Computed values

formula, symmetry, theory, result
CuPS3, "P4_2/mnm, no. 136", HSE06, unit cell volume (Z = 4) 437.8 Å³
BaTe2S, P-421m, r2SCAN, conventional cell volume (Z = 2) 271.8 Å³
VTaTi2ZrN5, "Imm2, no. 44", PET-OMat-S (machine-learned potential), unit cell volume (Z = 2) 205.5 Å³; volume per atom 10.27 Å³
zinc germanium phosphide (ZnGeP2), "C222, no. 21", vdW-DF-cx, unit-cell volume 158.9 Å³; number of formula units Z 2
AlCa2Ba, "Cmcm, no. 63", PBEsol, conventional cell volume (Z = 4) 608.3 Å³; volume per atom 38.02 Å³
ScVO4, C2/c, r2SCAN+rVV10, unit cell volume 488.2 Å³; number of atoms in the cell 48
YNbO4, Cmmm, PBE, cell volume V 161.6 Å³; number of atoms in the cell 12
LaZrNbN3, P21/m, PBEsol, unit-cell volume 157.0 Å³; number of formula units Z 2; volume per atom 13.09 Å³
Cd2RbCsSbAs, "Imm2, no. 44", r2SCAN, cell volume (24 atoms) 808.1 Å³
Sr2Ag15Zn2, R-3m, r2SCAN, conventional cell volume (hexagonal axes) 1133 Å³; number of atoms in the cell 57
θ-Al2Cu, I4/mcm, EAM (force field), volume of the conventional unit cell (Z = 4) 176.6 Å³
L12 Cu3Pd, -, PBE, unit cell volume 51.57 Å³; number of formula units Z 1